Simulation summary

Hf2Ti2CN (Cmmm); PET-OMAD-S (machine-learned potential); unit cell volume: 167.4 Å³; number of atoms in the cell: 12
Pb3GeSe4 (I4/mmm); GGA-PBEsol; unit cell volume (16 atoms): 429.3 Å³
Cu2InAlO4 (P-31m); SevenNet-l3i5 (machine-learned potential); unit cell volume: 290.0 Å³; number of atoms in the cell: 24
perovskite RbMnF3 (Pm-3m); GGA-PBE; unit cell volume: 78.81 Å³; number of atoms in the cell: 5; volume per atom: 15.76 Å³